Hf3Zr4Ti [Pmm2]; r2SCAN; hull distance: 92 meV atom⁻¹; E_coh: 5.75 eV/atom; D(E_F): 1.08 per eV per atom; bare electronic specific heat coefficient γ: 20.32 mJ/(mol K²); D_calc: 8.84 g/cc; formation enthalpy with spin-orbit coupling: 0.065 eV/atom
rhombohedral Ga₃Ir₂Li₃ [R3m]; r2SCAN; hull distance: 0.0 meV atom⁻¹; E_coh: 3.97 eV/atom; D(E_F): 0.30 per eV per atom; bare electronic specific heat coefficient γ: 5.60 mJ/(mol K²); D_calc: 9.45 g/cc; formation enthalpy with spin-orbit coupling: -0.522 eV/atom
tetragonal Fe₂LaBa₂O₇ [I4/mmm]; r2SCAN+U; hull distance: 10 meV atom⁻¹; D(E_F): 0.07 per eV per atom; bare electronic specific heat coefficient γ: 2.0 mJ/(mol K²); D_calc: 6.43 g/cc
LaRhPdP2 [P4/nmm]; r2SCAN; hull distance: 0.0 meV atom⁻¹; E_coh: 5.26 eV/atom; D(E_F): 0.36 per eV per atom; bare electronic specific heat coefficient γ: 4.30 mJ/(mol K²); D_calc: 7.80 g/cc
AgPd3F9 [C2/c]; r2SCAN; hull distance: 103 meV atom⁻¹; E_coh: 3.11 eV/atom; D(E_F): 0.16 per eV per atom; bare electronic specific heat coefficient γ: 4.9 mJ/(mol K²); D_calc: 4.94 g/cc
monoclinic GaNiCa₄ [C2/c]; r2SCAN; hull distance: 92 meV atom⁻¹; E_coh: 2.80 eV/atom; D(E_F): 0.62 per eV per atom; bare electronic specific heat coefficient γ: 8.82 mJ/(mol K²); D_calc: 2.75 g/cc
orthorhombic Bi₂PdCa [Cmcm]; r2SCAN+rVV10; hull distance: 78 meV atom⁻¹; E_coh: 3.50 eV/atom; D(E_F): 0.45 per eV per atom; bare electronic specific heat coefficient γ: 4.28 mJ/(mol K²); D_calc: 9.12 g/cc; formation enthalpy with spin-orbit coupling: -0.537 eV/atom
orthorhombic Co₂VZr₂ [Immm]; r2SCAN; hull distance: 68 meV atom⁻¹; E_coh: 5.29 eV/atom; D(E_F): 0.90 per eV per atom; bare electronic specific heat coefficient γ: 10.60 mJ/(mol K²); D_calc: 7.40 g/cc
Ca3Au8Sb3 [C2/m]; r2SCAN; hull distance: 58 meV atom⁻¹; E_coh: 3.49 eV/atom; D(E_F): 0.28 per eV per atom; bare electronic specific heat coefficient γ: 9.4 mJ/(mol K²); D_calc: 10.92 g/cc; formation enthalpy with spin-orbit coupling: -0.539 eV/atom
tetragonal In₃IrMg₄ [P4/mmm]; r2SCAN; hull distance: 46 meV atom⁻¹; E_coh: 2.86 eV/atom; D(E_F): 0.35 per eV per atom; bare electronic specific heat coefficient γ: 6.64 mJ/(mol K²); D_calc: 6.40 g/cc; formation enthalpy with spin-orbit coupling: -0.206 eV/atom
monoclinic Gd₆H₂C₃O [C2/m]; r2SCAN; hull distance: 9 meV atom⁻¹; E_coh: 5.48 eV/atom; D(E_F): 0.20 per eV per atom; bare electronic specific heat coefficient γ: 5.8 mJ/(mol K²); D_calc: 8.40 g/cc
tetragonal IrTi₂ [I4/mmm]; r2SCAN; hull distance: 0.0 meV atom⁻¹; E_coh: 6.28 eV/atom; D(E_F): 0.38 per eV per atom; bare electronic specific heat coefficient γ: 2.73 mJ/(mol K²); D_calc: 10.46 g/cc; formation enthalpy with spin-orbit coupling: -0.776 eV/atom